| Formula | Symmetry | Method | Result |
|---|---|---|---|
| Ba2Pt4SnSb3 | P-4m2 | r²SCAN | interband part of Im ε(ω) at a photon energy of 0.5 eV 60; interband part of Im ε(ω) at a photon energy of 0.75 eV 30; interband part of Im ε(ω) at a photon energy of 1 eV 22; interband part of Im ε(ω) at a photon energy of 1.25 eV 17; interband part of Im ε(ω) at a photon energy of 1.5 eV 17; interband part of Im ε(ω) at a photon energy of 2 eV 14 |
| O₁₁Sr₄Zr₄ | Pm | r²SCAN | K/G 1.74; longitudinal acoustic velocity 6.81 km/s; speed of sound (transverse waves) 3.88 km/s; average speed of sound 4.32 km/s; Debye temperature (ΘD) 525 K; κ_min 1.4 W/m·K |